Computed values

1. ordered Mg0.5Hg0.5Te (#122): r²SCAN + SOC intrinsic σ/τ at 600 K 0.00014 ×10¹⁸ per Ω m s, intrinsic σ/τ at 900 K 0.0073 ×10¹⁸ per Ω m s
2. Ca4GeP4 (#137): r²SCAN + SOC (remark: The undoped crystal's own electrons and holes change the coefficient by 10 μV/K or more up to 10¹⁹ per cm³ at 600 K and up to 10²⁰ at 900 K, and the second set's often at heavier doping and lower temperature too. Those values, of which some even have their sign reversed, hang on the gap, and on giving electrons and holes the same relaxation time. r2SCAN usually makes a gap too narrow. HSE06 gives these bands a gap of 0.79 eV) intrinsic σ/τ at room temperature 0.00067 ×10¹⁸ per Ω m s, intrinsic σ/τ at 600 K 0.10 ×10¹⁸ per Ω m s, intrinsic σ/τ at 900 K 0.70 ×10¹⁸ per Ω m s
3. Bi4GeSe7 (#164): r²SCAN + SOC (remark: The undoped crystal's own electrons and holes change the coefficient by 10 μV/K or more up to 10¹⁸ per cm³ at 300 K, up to 10¹⁹ at 600 K and up to 10²⁰ at 900 K, and the second set's often at heavier doping and lower temperature too. Those values, of which some even have their sign reversed, hang on the gap, and on giving electrons and holes the same relaxation time. r2SCAN usually makes a gap too narrow. HSE06 gives these bands a gap of 0.23 eV) σ_aa/τ at zero doping and T = 300 K 0.069 ×10¹⁸ per Ω m s, σ_aa/τ at zero doping and T = 600 K 0.78 ×10¹⁸ per Ω m s, σ_aa/τ at zero doping and T = 900 K 2.4 ×10¹⁸ per Ω m s, intrinsic c-axis conductivity per unit relaxation time (σ_c/τ) at room temperature 0.015 ×10¹⁸ per Ω m s, intrinsic c-axis conductivity per unit relaxation time (σ_c/τ) at T = 600 K 0.14 ×10¹⁸ per Ω m s, intrinsic c-axis conductivity per unit relaxation time (σ_c/τ) at T = 900 K 0.37 ×10¹⁸ per Ω m s
4. bismuth oxysulfide (#164): HSE06 + SOC intrinsic σ/τ at 900 K 0.00013 ×10¹⁸ per Ω m s
5. Cu2Ga2S3Te (#5): r²SCAN + SOC (remark: The undoped crystal's own electrons and holes change the coefficient by 10 μV/K or more up to 10¹⁸ per cm³ at 900 K, and the second set's often at heavier doping and lower temperature too. Those values hang on the gap, and on giving electrons and holes the same relaxation time. r2SCAN usually makes a gap too narrow. HSE06 gives these bands a gap of 1.74 eV) intrinsic σ/τ at 600 K 0.00033 ×10¹⁸ per Ω m s, intrinsic σ/τ at 900 K 0.016 ×10¹⁸ per Ω m s
6. Hg2MgTe3 (#36): r²SCAN + SOC (remark: The undoped crystal's own electrons and holes change the coefficient by 10 μV/K or more up to 10¹⁸ per cm³ at 600 K and up to 10¹⁹ at 900 K, and the second set's often at heavier doping and lower temperature too. Those values, of which some even have their sign reversed, hang on the gap, and on giving electrons and holes the same relaxation time. r2SCAN usually makes a gap too narrow. HSE06 gives these bands a gap of 0.83 eV) intrinsic σ/τ at room temperature 3.2e-05 ×10¹⁸ per Ω m s, intrinsic σ/τ at 600 K 0.016 ×10¹⁸ per Ω m s, intrinsic σ/τ at 900 K 0.16 ×10¹⁸ per Ω m s
7. MgO3Sn2 (#62): HSE06 + SOC intrinsic σ/τ at 900 K 0.00034 ×10¹⁸ per Ω m s
8. NbSbSi (#129): r²SCAN + SOC (remark: The undoped crystal's own electrons and holes change the coefficient by 10 μV/K or more up to 10²¹ per cm³ at 300 K, up to 10²¹ at 600 K and up to 10²¹ at 900 K, and the second set's often at heavier doping and lower temperature too. Those values, of which some even have their sign reversed, hang on the overlap, and on giving electrons and holes the same relaxation time. HSE06 gives these bands no gap) intrinsic σ/τ at room temperature 99 ×10¹⁸ per Ω m s, intrinsic σ/τ at 600 K 100 ×10¹⁸ per Ω m s, intrinsic σ/τ at 900 K 100 ×10¹⁸ per Ω m s
9. Hf2Pt4Sb4Zr (#121): HSE06 + SOC intrinsic σ/τ at 900 K 0.0021 ×10¹⁸ per Ω m s
10. tetradymite-type Bi2Te2Se (R-3m): HSE06 + SOC intrinsic σ/τ at room temperature 0.023 ×10¹⁸ per Ω m s, intrinsic σ/τ at 600 K 0.68 ×10¹⁸ per Ω m s, intrinsic σ/τ at 900 K 2.5 ×10¹⁸ per Ω m s
11. AgNdPb (#186): HSE06 intrinsic σ/τ at room temperature 59 ×10¹⁸ per Ω m s, intrinsic σ/τ at 600 K 59 ×10¹⁸ per Ω m s, intrinsic σ/τ at 900 K 60 ×10¹⁸ per Ω m s
12. Ag3CsSe2 (#12): r²SCAN + SOC (remark: The undoped crystal's own electrons and holes change the coefficient by 10 μV/K or more up to 10¹⁸ per cm³ at 600 K and up to 10¹⁹ at 900 K, and the second set's often at heavier doping and lower temperature too. Those values, of which some even have their sign reversed, hang on the gap, and on giving electrons and holes the same relaxation time. r2SCAN usually makes a gap too narrow. HSE06 gives these bands a gap of 0.94 eV) intrinsic σ/τ at room temperature 0.00014 ×10¹⁸ per Ω m s, intrinsic σ/τ at 600 K 0.042 ×10¹⁸ per Ω m s, intrinsic σ/τ at 900 K 0.35 ×10¹⁸ per Ω m s